compound & space group & theory & remark & net magnetic moment [μB/formula unit] \\
\hline
BaSrMn2O6 & P-6m2 & LDA+U & not the ground state & 6.0 \\
hexagonal ScAs (scandium arsenide) & P6_3/mmc & DFT-PBEsol & - & 0.00 \\
Fe7Co & Pmmm & DFT-r2SCAN & - & 20.29 \\
orthorhombic BaSc2Sb & Cmcm & r2SCAN+rVV10 & the magnetic order is undecided & 0.82 \\
trigonal CrCl6 & P-31m & rev-vdW-DF2 & - & 0.10 \\
orthorhombic LaNbN2 & Pnma & DFT-r2SCAN & - & 0.00 \\
monoclinic MgAl2SiO6 & C2 & DFT-r2SCAN & - & 0.00 \\
rhombohedral ScTi2MnO6 & R3 & MS0 & other calculations of this phase find no net moment & 6.0 \\
tetragonal Al2SnTe & I-42d & DFT-r2SCAN & - & 0.00 \\
tetragonal YBiPuO2 & I4mm & DFT-r2SCAN & - & 4.8 \\
PtNiO2 & R-3m & N12 & not the ground state & 1.05 \\
orthorhombic Sc2ZrRu3Ge3 & Amm2 & DFT-r2SCAN & - & 0.01 \\